TaMoS2Se2 in No. 187
functional: DFT (LDA)
unit-cell volume (6 atoms): 113.1 Å³